{"compound": "Mg3Ga2O6", "space_group": "R3m", "method": "GGA-PBEsol", "unit cell volume (hexagonal axes) [Å³]": 367.1, "number of formula units Z": 3, "volume per atom [Å³]": 11.12}
{"compound": "Zr3C2", "space_group": "R3m", "method": "DFT-LDA", "cell volume (hexagonal axes) [Å³]": 225.6, "number of atoms in the cell": 15}
{"compound": "InHf3N2", "space_group": "P6_3/mmc", "method": "r²SCAN", "unit cell volume [Å³]": 179.3, "number of atoms in the cell": 12}
{"compound": "Heusler ScCu2Al", "method": "DFT-LDA", "conventional cell volume [Å³]": 221.7, "number of atoms in the cell": 16}
{"compound": "SrZn2P2", "space_group": "I4/mmm", "method": "r²SCAN", "unit-cell volume (Z = 2) [Å³]": 200.1, "volume per atom [Å³]": 20.01}
{"compound": "Rb2ScInI4Br2", "space_group": "P-1", "method": "r²SCAN", "volume of the unit cell [Å³]": 421.5, "number of atoms in the cell": 10}
{"compound": "BaLaZn2Ge2", "space_group": "P-3m1", "method": "r²SCAN", "unit cell volume [Å³]": 151.7, "number of atoms in the cell": 6, "volume per atom [Å³]": 25.28}
{"compound": "MgSnN2", "space_group": "P3m1", "method": "GGA-PBE", "unit-cell volume [Å³]": 57.77, "number of atoms in the cell": 4}
{"compound": "ZnCuO2", "space_group": "P4/mmm", "method": "vdW-DF-C09", "cell volume V [Å³]": 37.89, "number of formula units Z": 1}
{"compound": "Mn2CuCoSe4", "space_group": "P-42m", "method": "GGA-PBEsol", "remark": "doubtful", "unit cell volume (8 atoms) [Å³]": 169.1}
{"compound": "CrS2", "space_group": "I-42d", "method": "DFT-LDA", "remark": "doubtful: the cells may be in different spin or electronic states, so their differences needn't come from the stated change", "unit-cell volume (12 atoms) [Å³]": 236.1}
{"compound": "PdSb2", "space_group": "Fm-3m", "method": "HSE", "conventional cell volume (12 atoms) [Å³]": 283.6}
{"compound": "CoI2", "space_group": "P-3m1", "method": "rev-vdW-DF2", "volume of the unit cell (3 atoms) [Å³]": 80.09, "volume per atom [Å³]": 26.70}
{"compound": "CdBrCl", "space_group": "P3m1", "method": "r2SCAN+rVV10", "unit cell volume (Z = 1) [Å³]": 80.01}
{"compound": "CuIn", "space_group": "R-3m", "method": "PET-MAD-S 1.6 (machine-learned potential)", "unit cell volume (hexagonal axes) [Å³]": 105.4, "number of atoms in the cell": 6}
{"compound": "Al4NP2As", "space_group": "Amm2", "method": "GFN1-xTB (tight binding)", "unit cell volume (16 atoms) [Å³]": 306.8, "volume per atom [Å³]": 19.17}
{"compound": "Fr4MgP2", "space_group": "R-3m", "method": "GGA-PBEsol", "unit cell volume (hexagonal axes) [Å³]": 955.1, "number of formula units Z": 3}
{"compound": "CaPtAl2", "space_group": "R3m", "method": "BEEF-vdW", "unit cell volume (hexagonal axes, 12 atoms) [Å³]": 261.6}
{"compound": "In2GaAlSb4", "space_group": "Pmm2", "method": "PET-OMat-S (machine-learned potential)", "cell volume [Å³]": 265.7, "number of formula units Z": 1}
{"compound": "chalcopyrite CuAlS2", "space_group": "I-42d", "method": "HSE", "unit cell volume (Z = 4) [Å³]": 298.7, "volume per atom [Å³]": 18.67}
{"compound": "Hf2CrN3", "space_group": "Immm", "method": "GGA-PBEsol", "unit-cell volume [Å³]": 127.1, "number of formula units Z": 2}
{"compound": "GaAl2B2N5", "space_group": "Cm", "method": "DFT-LDA", "volume of the unit cell (20 atoms) [Å³]": 168.7}
{"compound": "K3Nb3O6(BO3)2", "space_group": "P31m", "method": "r²SCAN", "volume of the unit cell [Å³]": 265.2, "number of formula units Z": 1, "volume per atom [Å³]": 13.26}
{"compound": "SnGe2N4", "space_group": "Fd-3m", "method": "DFT-LDA", "unit cell volume (56 atoms) [Å³]": 619.6}